Simulation summary

Compound	Symmetry	Case	Method	Result
SnSe	P3m1	-	r²SCAN+rVV10	lowest optical phonon at the zone centre (negative if imaginary) 145.7 cm⁻¹
wurtzite ZnTe	P63mc	+1% biaxial strain in the (11-20) plane	PBEsol+D3(BJ)	lowest optical phonon at the zone centre (negative if imaginary) 32.07 cm⁻¹
PtZn2Si	P63/mmc	-	PET-OMat-S (machine-learned potential)	lowest optical phonon at the zone centre (negative if imaginary) 48.15 cm⁻¹
NiInCu2	I-4m2	-	DFT-r2SCAN	lowest optical phonon at the zone centre (negative if imaginary) 128.0 cm⁻¹; resistivity from phonons at 300 K (in the basal plane) 6.542 μΩ cm; resistivity from phonons at 300 K (along c) 5.503 μΩ cm; electron-phonon coupling constant λ 0.253; electrons' mean free path at 300 K 12.99 nm
Sn2Pb3Se2Te3	R3m	-	DFT-r2SCAN	lowest optical phonon at the zone centre (negative if imaginary) -31.10 cm⁻¹
CsKS	P42/mmc	-	DFT-HSE06	lowest optical phonon at the zone centre (negative if imaginary) 40.54 cm⁻¹
CoNiCuSn2	P3m1	(11-20) biaxial strain, ε = -1%	DFT-r2SCAN	lowest optical phonon at the zone centre (negative if imaginary) 106.9 cm⁻¹
YPd	Cmcm	in the YNi lattice	MACE-MPA-0 (machine-learned potential)	lowest optical phonon at the zone centre (negative if imaginary) 92.58 cm⁻¹